Computed values

In$_2$AlGa$_5$Te$_4$S$_4$ in #8; rVV10; unit-cell volume 895.9 Å³; number of atoms in the cell 32; volume per atom 28.00 Å³
Mg$_2$NiBeGe$_2$ in #115; DFT (r2SCAN); volume of the conventional unit cell 92.10 Å³; number of formula units Z 1